Computed values

## MoGaMgO₄ (Imma), for T = 300 K
r2SCAN+U results
grain-interior phonon thermal conductivity parallel to a at 100 nm grain size: 13 W m⁻¹ K⁻¹
phonon thermal conductivity in the b direction inside one 100 nm grain: 14 W m⁻¹ K⁻¹
phonon thermal conductivity in the c direction inside one 100 nm grain: 12 W m⁻¹ K⁻¹